r2SCAN predicts that rhombohedral Ag₃S₃SeV in R3m has a unit-cell volume (hexagonal axes, Z = 3) of 655.3 Å³.

PBEsol gives cubic Ru₂Zn₃ in P4₁32 a volume of the unit cell of 280.0 Å³ and a number of atoms in the cell of 20.

PET-OMAD-S (machine-learned potential) gives orthorhombic AsIn₈Sb₇ in Fmm2 a unit cell volume of 2160 Å³, a number of formula units Z of 4 and a volume per atom of 33.75 Å³.

PET-OMat-S (machine-learned potential) predicts that ZrTa2Mo in P4/mmm has a cell volume V (4 atoms) of 75.06 Å³ and a volume per atom of 18.77 Å³.